DFT (r2SCAN) run on tetragonal Rb5Hg19 (I4/m, no. 87) finished: energy above the ground-state hull = 0.0 meV per atom, crystal binding energy relative to isolated atoms = 0.76 eV per atom, electronic density of states at the Fermi level N(E_F) = 0.31 per eV per atom, unenhanced Sommerfeld coefficient γ = 17.5 mJ/(mol K²), density = 9.32 g/cc, formation energy with SOC = -0.244 eV per atom
DFT (r2SCAN) run on monoclinic Cu2NiAlS4 (C2, no. 5) finished: energy above the ground-state hull = 32 meV per atom, crystal binding energy relative to isolated atoms = 4.13 eV per atom, electronic density of states at the Fermi level N(E_F) = 0.40 per eV per atom, unenhanced Sommerfeld coefficient γ = 7.52 mJ/(mol K²), density = 3.97 g/cc